DFT results

In<sub>4</sub>SbTe<sub>3</sub> in I4/mmm
functional: r2SCAN
magnetic moment: 0.00 μB per formula unit

KCu<sub>2</sub>AsSe<sub>4</sub> in I-42m
functional: r2SCAN+rVV10
total spin moment: 0.00 μB/formula unit

ZnInAl<sub>2</sub>As<sub>3</sub>Se in R3m
functional: HSE06
total magnetic moment per formula unit: 0.00 μB

aluminate sodalite Sr<sub>4</sub>Al<sub>6</sub>O<sub>12</sub>S
functional: r2SCAN
magnetic moment: 0.00 μB per formula unit